Calculated properties

derived from r²SCAN and from the RPA on the volume (on PBEsol's orbitals) run on cubic Rb3Sb (Fm-3m) finished: relative shrinkage in the random-phase approximation (RPA) = 3.2 %